Simulation summary

With r2SCAN meta-GGA, we obtain for CdMg2S3 (Cc) a static k value of 7.0.
With HSE06 hybrid DFT, we obtain for K1 Lu1 Mg6 S4 Se4 (P-3m1, trigonal) a calculated minimum direct energy gap of 2.95 eV.